Simulation summary

[r2SCAN + spin-orbit coupling] Ni6Rh2Pt in C2/m, #12: magnetic hardness parameter = 0.94, bound on the energy product = 123 kJ/m³, spin magnetisation = 0.79 T